Computed values

WRu2Ga (P4/mmm, tetragonal) by DFT (r2SCAN) -> conventional cell volume (Z = 1) 56.23 Å³, volume per atom 14.06 Å³
Ge2CO6 (C2, monoclinic) by DFT (PBEsol) -> conventional cell volume (Z = 2) 200.4 Å³
GdCo2Ge2 (I4/mmm, tetragonal) by hybrid DFT (HSE06) (remark: not the ground state; doubtful: the cells may be in different spin or electronic states, so their differences needn't come from the stated change) -> conventional cell volume 163.1 Å³, number of atoms in the cell 10
PbCd4S5 (C2/m, monoclinic) by DFT (PBEsol) -> conventional cell volume (Z = 2) 414.6 Å³
Sc2Ir6B (Fm-3m) by DFT (r2SCAN) -> conventional cell volume 514.1 Å³, number of atoms in the cell 36
Nb6InSn (Pm-3, cubic) by DFT (r2SCAN) -> conventional cell volume 149.4 Å³, number of formula units Z 1
NiTaO4 (Cmmm, orthorhombic) by MACE-MPA-0 (machine-learned potential) -> conventional cell volume 138.2 Å³, number of formula units Z 2, volume per atom 11.52 Å³
Sr3Fe2Si3O12 (Ia-3d) by r2SCAN+U -> conventional cell volume 1896 Å³, number of atoms in the cell 160